| Crystal | Space group | Case | Method | Calculated energy band gap [eV] | measured |
|---|---|---|---|---|---|
| Co4SbAs3 | Pm | - | hybrid DFT (HSE06) | 0.00 | - |
| LiHg₃ | P6₃/mmc, No. 194 | - | DFT (PBEsol) | 0.00 | band gap 0 eV (DO_19, a metal, no gap) |
| UCuPO | P4/nmm, No. 129 | (100) surface plane, 7.4 Å film | DFT (r2SCAN) | 0.00 | - |
| AgMn₂InTe₄ | I4̄2m, No. 121 | +1.5% biaxial strain in the (001) plane, other dimensions held | DD-RSH-CAM | 2.04 | - |